{"compound": "antiperovskite La₃InN", "method": "r2SCAN with the coupling to phonons", "r2SCAN electronic specific heat coefficient γ, including any spin-orbit correction [mJ/(mol K²)]": 6.85}
{"compound": "trigonal KTlMoCl₆", "space_group": "P-31c, trigonal", "method": "r2SCAN+U+rVV10", "electron effective mass m* [m_e]": 8.20}
{"compound": "trigonal Ca₂H₃Br", "space_group": "P-3m1, trigonal", "method": "HSE", "computed smallest direct gap [eV]": 2.84, "computed fundamental gap including spin–orbit effects [eV]": 2.54}
{"compound": "cubic MgO", "space_group": "Fm-3m, cubic", "system": "complex formed by a Mg-site vacancy and a Mg-site vacancy", "method": "PBE0", "remark": "v_Mg–v_Mg(0) can rearrange into a lower defect; the host may rearrange around v_Mg–v_Mg(0)", "pair binding energy for V(Mg)× + V(Mg)× → (V(Mg)–V(Mg))× (> 0 is attractive) [eV]": 1.21}
{"compound": "orthorhombic Ce₂SiO₄Te", "space_group": "Pbcm, orthorhombic", "method": "r2SCAN+U", "electron density-of-states effective mass [m_e]": 25, "Nc at 300 K [cm^-3]": 3.1e+21, "energy of the next same-spin conduction band above the lowest conduction band [eV]": 0.00, "energy separation to the opposite-spin conduction band minimum [eV]": 0.76, "mh [m_e]": 2.6, "mh* (DOS) [m_e]": 3.7}
{"compound": "rhombohedral Fe₂WO₆", "space_group": "R3m, rhombohedral", "method": "r2SCAN+U", "ρ_calc [g/cm3]": 5.24, "energy above the convex hull of competing phases [meV atom⁻¹]": 147}
{"compound": "monoclinic MgCd₄HgS₆", "space_group": "Cm, monoclinic", "method": "HSE", "length of lattice vector a [angstrom]": 15.28, "cell length b [angstrom]": 4.152, "c-axis lattice parameter [angstrom]": 9.844}
{"compound": "monoclinic MgIrGa₃", "space_group": "P2₁/m, monoclinic", "method": "r²SCAN", "absorptive part of the interband relative permittivity at 3 eV": 17, "absorptive part of the interband relative permittivity at 5 eV": 9.1}
{"compound": "rhombohedral In₃Ga₃Bi", "space_group": "R-3, rhombohedral", "method": "r²SCAN", "plasma frequency [eV]": 6.12, "rms Fermi velocity ⟨v_F²⟩^(1/2) [×10⁵ m/s]": 9.51, "ρ0λ product [×10⁻¹⁶ Ω m²]": 13.4, "min. plasma freq. [eV]": 5.94, "largest principal plasma frequency [eV]": 6.46, "product of bulk resistivity and mean free path (ρ0λ) along the optimal axis [×10⁻¹⁶ Ω m²]": 12.6}
{"compound": "tetragonal BaGa₂Ge₂", "space_group": "I4/mmm, tetragonal", "method": "DFT-LDA", "atomic volume [Å³ per atom]": 22.0}
{"compound": "amorphous Ta64Mg36 oxide", "method": "r2SCAN+rVV10", "remark": "a learned potential made the glass; this method failed its lab check; its conductivities tend to be low", "harmonic (Allen-Feldman) thermal conductivity at 100 K [W/m·K]": 0.379, "harmonic (Allen-Feldman) thermal conductivity at 150 K [W/m·K]": 0.530, "harmonic (Allen-Feldman) thermal conductivity at 200 K [W/m·K]": 0.639, "harmonic (Allen-Feldman) thermal conductivity at 250 K [W/m·K]": 0.718, "harmonic (Allen-Feldman) thermal conductivity at 400 K [W/m·K]": 0.849, "harmonic (Allen-Feldman) thermal conductivity at 500 K [W/m·K]": 0.892}
{"compound": "monoclinic VP₂O₇", "space_group": "P2₁, monoclinic", "method": "r2SCAN+U", "electron effective mass me* at 4° from a [m_e]": 1.7, "conduction-band effective mass along b [m_e]": 23, "electron effective mass at 4° from c* [m_e]": 34}
{"compound": "tetragonal RbLi(NO₃)₂", "space_group": "P-42₁m, tetragonal", "method": "r²SCAN", "ρ_calc [g/cm3]": 1.80, "energy above the convex hull of competing phases [meV atom⁻¹]": 68, "crystal binding energy relative to isolated atoms [eV/atom]": 3.87}
{"compound": "orthorhombic CaLa₂PtAl₃Ge₂", "space_group": "Amm2, orthorhombic", "method": "r²SCAN", "Ca 3d PDOS at EF (states/eV/Ca atom)": 0.27, "La 5d PDOS at EF (states/eV/La atom)": 0.68, "La 4f PDOS at EF (states/eV/La atom)": 0.095, "Pt 5d PDOS at EF (states/eV/Pt atom)": 0.38, "Al 3p PDOS at EF (states/eV/Al atom)": 0.34, "Ge 4s PDOS at EF (states/eV/Ge atom)": 0.057}
{"compound": "hexagonal Y₃Mg₃Pd₂Ag", "space_group": "P-62m, hexagonal", "method": "r²SCAN", "enthalpy of formation [eV/atom]": -0.55}
{"compound": "tetragonal Ba₂SrNP", "space_group": "P4/mmm, tetragonal", "method": "PET-MAD-S 1.6+D3(BJ) (machine-learned potential)", "lowest optical phonon frequency at Γ (imaginary shown as negative) [cm^-1]": -46.08}
{"compound": "triclinic Y₈AlSi₂O₁₆(AsO₄)", "space_group": "P1, triclinic", "method": "HSE", "computed smallest direct gap [eV]": 5.81, "computed fundamental gap including spin–orbit effects [eV]": 5.80}
{"compound": "film of tetragonal HfO₂(100) on Ca₂Al₂O₅(010)", "method": "r2SCAN+rVV10", "work of separation [J m⁻²]": 2.09, "shortest interfacial contact distance [angstrom]": 1.80, "interface dipole Δ [eV]": -0.15}
{"compound": "orthorhombic Mg₅Rh₆Al", "space_group": "Immm, orthorhombic", "method": "r²SCAN", "enthalpy of formation [eV/atom]": -0.61}
{"compound": "monoclinic InAl₇N₅AsP₂", "space_group": "Pm, monoclinic", "system": "+2% uniaxial strain along [010], other dimensions held", "method": "GGA-PBEsol", "remark": "without LO-TO splitting", "highest-frequency Γ mode without LO–TO splitting [cm^-1]": 701}
{"compound": "hexagonal CsBrF₂", "space_group": "P6₃/mmc, hexagonal", "method": "HSE06+BSE", "Eb (lowest direct exciton) [eV]": 4.069}
{"compound": "film of Ag(100) on Ba₃TiS₅(001)", "method": "r2SCAN+rVV10", "shortest interfacial contact distance [angstrom]": 2.65, "interface dipole Δ [eV]": 0.415}
{"compound": "orthorhombic V₂O₃", "space_group": "Ibca, orthorhombic", "method": "r2SCAN+U with independent particles and r2SCAN+U's gap, at long wavelengths", "independent-particle birefringence Δn in the long-wavelength limit": 0.056, "static refractive index in the independent-particle approximation": 2.47}
{"compound": "triclinic Ag₉Si₂O₈(NO₃)", "space_group": "P1, triclinic", "method": "r2SCAN shifted to the HSE06 gap", "computed absorption edge offset above Eg [eV]": 0.61, "direct-transition absorption onset at α = 10 × 10⁴ cm⁻¹ [eV]": 3.30, "direct contribution to the absorption coefficient at 589 nm [per μm]": 0.91, "η_max of an ideal 0.5 μm thick solar cell (direct transitions only) [%]": 17.2}